Within r2SCAN meta-GGA, the (110) surface of Sm3Au3Sb4 [I-43d] is found to have a non-dissociative NH3 adsorption energy with the r2SCAN functional of -1.24 eV.